Q: What does PBEsol give for ordered Sr2Zn0.5Mg0.5 (P4/mmm)?
A: The elastic modulus C33 is 26.98 GPa, the elastic modulus C44 is 14.89 GPa, the Poisson's ratio (Voigt–Reuss–Hill average) is 0.223, the longitudinal wave speed cL in a polycrystal is 3.295 km s⁻¹, the aggregate shear-wave velocity VS is 1.967 km s⁻¹ and the Debye temperature from elastic constants is 192.9 K.

Task: estimate the r2SCAN+U result for MgNb4VO12 (P1).
Answer: AFM ordering temperature (TN) 6.4 K, TMF 13 K, asymptotic Curie temperature -11 K, width of the magnon spectrum 2.3 meV, maximum magnon propagation speed 1.7 km s⁻¹ and smallest spin wave velocity 0.55 km s⁻¹

Q: What does r2SCAN give for the (0 1 0) face of Pd13Tl3 (Amm2) (remark: on the Pd side of (010), next to Pd)?
A: The dissociative adsorption barrier of gas-phase H2O (r2SCAN) is 0.26 eV, the activation barrier Ea for H2O(ads) dissociation calculated with the r2SCAN functional is 0.73 eV, the r²SCAN transition state energy for dissociative chemisorption of H2O is 0.26 eV and the energy of dissociatively adsorbed H2O with adjacent fragments, using the r²SCAN functional is -0.40 eV.

Q: What does r2SCAN give for V6RuIr5 (Cmmm)?
A: The 44 component of the elastic stiffness tensor in Voigt notation is 133 GPa, the 55 component of the elastic stiffness tensor in Voigt notation is 135 GPa and the 66 component of the elastic stiffness tensor in Voigt notation is 181 GPa.

Q: What does r2SCAN give for KCd2Zn2P3 (R-3m)?
A: The band gap pressure coefficient is 76.2 meV/GPa, the calculated band-gap deformation potential dE_g/d ln V is -3.76 eV, the calculated dE_g^dir/d ln V is -3.76 eV and the modulus of hydrostatic compression is 49.4 GPa.

Q: What does r2SCAN give for LuGa3O6 (Pna2_1)?
A: The enthalpy of formation is -2.48 eV per atom.

Q: What does PET-OMat-S (machine-learned potential) give for Ga5Au2SnSb (Imm2)?
A: The min. optical phonon freq. at Γ (imag. as negative) is 20.36 1/cm.

Task: estimate the r2SCAN shifted to the HSE06 gap result for K3Pr2PmO6 (C2/m).
Answer: static refractive index n(0) 1.84, electronic part of the relative permittivity (εel) 3.39, refractive index at a wavelength of 589 nm 1.88, long-wavelength birefringence 0.093, birefringence at 589 nm 0.101 and νd 36

Task: estimate the r2SCAN+rVV10 result for C14H4Br10 (P-1).
Answer: electron density-of-states effective mass 1.1 m_e, effective DOS Nc (T = 300 K) 2.8e+19 per cm³, spacing of the two lowest CBs 0.39 eV, mh* 2.0 m_e, mh* (DOS) 2.6 m_e and valence band effective density of states Nv at 300 K 1.1e+20 per cm³

Q: What does r2SCAN give for Sc4TiO4Se4 (C2/m)?
A: The principal component of the electric field gradient at the titanium site is -8.04 ×10²¹ V/m², the titanium electric field gradient (EFG) asymmetry parameter is 0.31, the Ti quadrupolar coupling constant CQ (absolute value) is 48.0 MHz and the Ti NQR frequency ν_NQR (highest line) is 10.2 MHz.

Task: estimate the r2SCAN result for Tl2TcCl2F4 (C2/m).
Answer: energy separation to the next valence band of the same spin 0.07 eV

Task: estimate the HSEsol result for Tl24CaHg7Br40 (I-4m2).
Answer: enthalpy of formation -0.83 eV per atom

Task: estimate the PET-OMat-S (machine-learned potential) result for WC-type zirconium monotelluride (biaxial ε∥ = +2.4%, (10-10) plane).
Answer: min. optical phonon freq. at Γ (imag. as negative) 189.7 1/cm

Q: What does r2SCAN+U give for WBO3 (P6_3/m)?
A: The bulk elastic modulus is 66 GPa.

Task: estimate the r2SCAN result for Nb2PtBe2 (P4/mbm).
Answer: Fermi-level DOS including spin-orbit effects 0.41 per eV per atom and atomization energy per atom with SOC 5.63 eV per atom

Task: estimate the r2SCAN result for a neutral missing La atom in LaCo4B (P6/mmm) (under La-rich growth conditions, 1a site at x = 0, y = 0, z = 0).
Answer: unrelaxed defect formation energy 3.52 eV